DFT results

At the r2SCAN+rVV10 level, NaScCl4 (Pbcn, orthorhombic) shows a highest phonon frequency of 387 cm-1, a highest longitudinal phonon frequency at gamma of 387 cm-1, a mean phonon frequency of 173 cm-1, a Debye temperature of the mean phonon frequency of 332 K, a widest phonon gap of 27 cm-1 and a zero point energy of 32.2 meV/atom.
At the r²SCAN level, sodium gallate (Pna21, orthorhombic) shows a highest phonon frequency of 769 cm-1, a highest longitudinal phonon frequency at gamma of 769 cm-1, a mean phonon frequency of 340 cm-1, a Debye temperature of the mean phonon frequency of 652 K, a widest phonon gap of 98 cm-1 and a zero point energy of 63.2 meV/atom.
According to r²SCAN, AgCu2PS4 (Pmn21, orthorhombic) has a highest phonon frequency of 520 cm-1, a highest longitudinal phonon frequency at gamma of 515 cm-1, a mean phonon frequency of 218 cm-1, a Debye temperature of the mean phonon frequency of 419 K, a widest phonon gap of 88 cm-1 and a zero point energy of 40.6 meV/atom.
At the r²SCAN level, SmNiIn (P-62m) shows a highest phonon frequency of 208 cm-1, a mean phonon frequency of 112 cm-1, a Debye temperature of the mean phonon frequency of 215 K, a widest phonon gap of 29 cm-1, a zero point energy of 20.9 meV/atom and an isochoric specific heat at 298 K of 0.225 J/(g K).
According to r2SCAN+rVV10, Cu2MoSe4 (P-42m, tetragonal) has a highest phonon frequency of 345 cm-1, a highest longitudinal phonon frequency at gamma of 345 cm-1, a mean phonon frequency of 168 cm-1, a Debye temperature of the mean phonon frequency of 322 K, a widest phonon gap of 63 cm-1 and a zero point energy of 31.2 meV/atom.
According to r²SCAN, Zr2O(AsO4)2 (Cmce) has a highest phonon frequency of 1050 cm-1, a highest longitudinal phonon frequency at gamma of 1050 cm-1, a mean phonon frequency of 401 cm-1, a Debye temperature of the mean phonon frequency of 769 K, a widest phonon gap of 121 cm-1 and a zero point energy of 74.5 meV/atom.
According to r2SCAN+U, Ca2Cr2O7 (C2/m, monoclinic) has a highest phonon frequency of 922 cm-1, a highest longitudinal phonon frequency at gamma of 918 cm-1, a mean phonon frequency of 358 cm-1, a Debye temperature of the mean phonon frequency of 687 K, a widest phonon gap of 35 cm-1 and a zero point energy of 66.6 meV/atom.
At the r²SCAN level, Ga2SeS2 (Cc, monoclinic) shows a highest phonon frequency of 422 cm-1, a highest longitudinal phonon frequency at gamma of 422 cm-1, a mean phonon frequency of 204 cm-1, a Debye temperature of the mean phonon frequency of 391 K, a widest phonon gap of 28 cm-1 and a zero point energy of 37.9 meV/atom.
At the r²SCAN level, Bi2O2(SO4) (C2/c) shows a highest phonon frequency of 1179 cm-1, a highest longitudinal phonon frequency at gamma of 1178 cm-1, a mean phonon frequency of 391 cm-1, a Debye temperature of the mean phonon frequency of 751 K, a widest phonon gap of 345 cm-1 and a zero point energy of 72.8 meV/atom.
At the r²SCAN level, RbScS2 (R-3m, rhombohedral) shows a highest phonon frequency of 369 cm-1, a highest longitudinal phonon frequency at gamma of 369 cm-1, a mean phonon frequency of 184 cm-1, a Debye temperature of the mean phonon frequency of 352 K, a widest phonon gap of 0 cm-1 and a zero point energy of 34.1 meV/atom.
According to r2SCAN+rVV10, Cu2Pt(NH3)2(CN)6 (P-3m1) has a highest phonon frequency of 3561 cm-1.
At the r2SCAN+rVV10 level, HgSnS (P21/m, monoclinic) (remark: may be too low, without LO-TO splitting) shows a highest phonon frequency of 282 cm-1.